DFT results

Calculations on YOF (Pnma) (at 300 K) with r2SCAN meta-GGA yield an upper cut-off frequency enclosing 50% of the integrated spectral thermal conductivity κ(ω) for 100 nm grains of 120 1/cm and an upper cut-off frequency enclosing 90% of the integrated spectral thermal conductivity κ(ω) for 100 nm grains of 274 1/cm.

Calculations on Mg2SiSe4 (I-42m) (at 600 K) with r2SCAN+rVV10 yield an upper cut-off frequency enclosing 50% of the integrated spectral thermal conductivity κ(ω) for 100 nm grains of 44 1/cm and an upper cut-off frequency enclosing 90% of the integrated spectral thermal conductivity κ(ω) for 100 nm grains of 131 1/cm.

With r2SCAN meta-GGA, we obtain for alpha-BP$_3$N$_6$ (T = 600 K) an upper cut-off frequency enclosing 50% of the integrated spectral thermal conductivity κ(ω) for 100 nm grains of 170 1/cm and an upper cut-off frequency enclosing 90% of the integrated spectral thermal conductivity κ(ω) for 100 nm grains of 398 1/cm.

Calculations on CaTiB$_2$O$_6$ (R$\bar{3}$) (T = 600 K) with r2SCAN meta-GGA yield an upper cut-off frequency enclosing 50% of the integrated spectral thermal conductivity κ(ω) for 100 nm grains of 117 1/cm and an upper cut-off frequency enclosing 90% of the integrated spectral thermal conductivity κ(ω) for 100 nm grains of 314 1/cm.

Calculations on ilmenite potassium metaantimonate (T = 300 K) with r2SCAN meta-GGA yield an upper cut-off frequency enclosing 50% of the integrated spectral thermal conductivity κ(ω) for 100 nm grains of 75 1/cm and an upper cut-off frequency enclosing 90% of the integrated spectral thermal conductivity κ(ω) for 100 nm grains of 277 1/cm.

With r2SCAN meta-GGA, we obtain for double perovskite CaSr$_2$TeO$_6$ (T = 600 K) an upper cut-off frequency enclosing 50% of the integrated spectral thermal conductivity κ(ω) for 100 nm grains of 62 1/cm and an upper cut-off frequency enclosing 90% of the integrated spectral thermal conductivity κ(ω) for 100 nm grains of 247 1/cm.

Calculations on lead(II) tellurite (P4$_1$) (T = 300 K) with r2SCAN meta-GGA yield an upper cut-off frequency enclosing 50% of the integrated spectral thermal conductivity κ(ω) for 100 nm grains of 30 1/cm and an upper cut-off frequency enclosing 90% of the integrated spectral thermal conductivity κ(ω) for 100 nm grains of 297 1/cm.

With r2SCAN meta-GGA, we obtain for wurtzite-kesterite CZSiS (T = 600 K) an upper cut-off frequency enclosing 50% of the integrated spectral thermal conductivity κ(ω) for 100 nm grains of 47 1/cm and an upper cut-off frequency enclosing 90% of the integrated spectral thermal conductivity κ(ω) for 100 nm grains of 74 1/cm.

With r2SCAN meta-GGA, we obtain for sigma-AlNb$_2$ (T = 600 K) an upper cut-off frequency enclosing 50% of the integrated spectral thermal conductivity κ(ω) for 100 nm grains of 90 1/cm and an upper cut-off frequency enclosing 90% of the integrated spectral thermal conductivity κ(ω) for 100 nm grains of 155 1/cm.

Calculations on calcium metaborate(I) (T = 300 K) with r2SCAN meta-GGA yield an upper cut-off frequency enclosing 90% of the integrated spectral thermal conductivity κ(ω) for 100 nm grains of 835 1/cm.

With r2SCAN meta-GGA, we obtain for CuMg$_2$Ca$_2$P$_3$ (P6$_3$/mmc) (T = 600 K) an upper cut-off frequency enclosing 50% of the integrated spectral thermal conductivity κ(ω) for 100 nm grains of 98 1/cm and an upper cut-off frequency enclosing 90% of the integrated spectral thermal conductivity κ(ω) for 100 nm grains of 210 1/cm.

Calculations on BaSi6ON8 (Imm2) (at 300 K) with r2SCAN meta-GGA yield an upper cut-off frequency enclosing 50% of the integrated spectral thermal conductivity κ(ω) for 100 nm grains of 227 1/cm and an upper cut-off frequency enclosing 90% of the integrated spectral thermal conductivity κ(ω) for 100 nm grains of 459 1/cm.

Calculations on Cu$_2$SrGeS$_4$ (C2) (T = 300 K) with r2SCAN meta-GGA yield an upper cut-off frequency enclosing 50% of the integrated spectral thermal conductivity κ(ω) for 100 nm grains of 40 1/cm and an upper cut-off frequency enclosing 90% of the integrated spectral thermal conductivity κ(ω) for 100 nm grains of 117 1/cm.

With r2SCAN meta-GGA, we obtain for Ce$_2$CN$_3$Cl (Cmmm) (T = 600 K) an upper cut-off frequency enclosing 50% of the integrated spectral thermal conductivity κ(ω) for 100 nm grains of 65 1/cm.

With r2SCAN meta-GGA, we obtain for X1-lutetium orthosilicate (T = 600 K) an upper cut-off frequency enclosing 50% of the integrated spectral thermal conductivity κ(ω) for 100 nm grains of 58 1/cm and an upper cut-off frequency enclosing 90% of the integrated spectral thermal conductivity κ(ω) for 100 nm grains of 362 1/cm.

With r2SCAN meta-GGA, we obtain for Ni$_8$GeSi$_7$ (P$\bar{1}$) (T = 600 K) an upper cut-off frequency enclosing 50% of the integrated spectral thermal conductivity κ(ω) for 100 nm grains of 75 1/cm and an upper cut-off frequency enclosing 90% of the integrated spectral thermal conductivity κ(ω) for 100 nm grains of 149 1/cm.

Calculations on MgCa$_2$Li$_4$Si$_2$N$_6$ (C2/m) (T = 300 K) with r2SCAN meta-GGA yield an upper cut-off frequency enclosing 50% of the integrated spectral thermal conductivity κ(ω) for 100 nm grains of 141 1/cm and an upper cut-off frequency enclosing 90% of the integrated spectral thermal conductivity κ(ω) for 100 nm grains of 327 1/cm.

With r2SCAN meta-GGA, we obtain for lithium aluminum diselenide (Pna2$_1$) (T = 600 K) an upper cut-off frequency enclosing 50% of the integrated spectral thermal conductivity κ(ω) for 100 nm grains of 47 1/cm and an upper cut-off frequency enclosing 90% of the integrated spectral thermal conductivity κ(ω) for 100 nm grains of 112 1/cm.

Calculations on MnCr2O4 (Fd-3m) (at 600 K) with r2SCAN+U yield an upper cut-off frequency enclosing 50% of the integrated spectral thermal conductivity κ(ω) for 100 nm grains of 111 1/cm and an upper cut-off frequency enclosing 90% of the integrated spectral thermal conductivity κ(ω) for 100 nm grains of 294 1/cm.

Calculations on BaGeTeO$_6$ (P$\bar{3}$1c) (T = 600 K) with r2SCAN meta-GGA yield an upper cut-off frequency enclosing 50% of the integrated spectral thermal conductivity κ(ω) for 100 nm grains of 84 1/cm and an upper cut-off frequency enclosing 90% of the integrated spectral thermal conductivity κ(ω) for 100 nm grains of 302 1/cm.

Calculations on iron(II) orthosilicate (Pnma) (T = 300 K) with r2SCAN+U yield an upper cut-off frequency enclosing 50% of the integrated spectral thermal conductivity κ(ω) for 100 nm grains of 86 1/cm and an upper cut-off frequency enclosing 90% of the integrated spectral thermal conductivity κ(ω) for 100 nm grains of 239 1/cm.

With r2SCAN+U, we obtain for CrBa$_2$SbO$_6$ (Fm$\bar{3}$m) (T = 600 K) an upper cut-off frequency enclosing 50% of the integrated spectral thermal conductivity κ(ω) for 100 nm grains of 93 1/cm and an upper cut-off frequency enclosing 90% of the integrated spectral thermal conductivity κ(ω) for 100 nm grains of 267 1/cm.

With r2SCAN+rVV10, we obtain for SnZnBa$_2$S$_5$ (Cmc2$_1$) (T = 600 K) an upper cut-off frequency enclosing 50% of the integrated spectral thermal conductivity κ(ω) for 100 nm grains of 37 1/cm and an upper cut-off frequency enclosing 90% of the integrated spectral thermal conductivity κ(ω) for 100 nm grains of 103 1/cm.

Calculations on Sn$_2$Ru$_3$Ta$_2$ (R3m) (T = 600 K) with r2SCAN meta-GGA yield an upper cut-off frequency enclosing 50% of the integrated spectral thermal conductivity κ(ω) for 100 nm grains of 81 1/cm and an upper cut-off frequency enclosing 90% of the integrated spectral thermal conductivity κ(ω) for 100 nm grains of 167 1/cm.